| Formula | Symmetry | System | Method | Mean atomic volume [A^3/atom] |
|---|---|---|---|---|
| BaSbO3 | Pm-3m | at 2 GPa | hybrid DFT (HSE06) | 14.9 |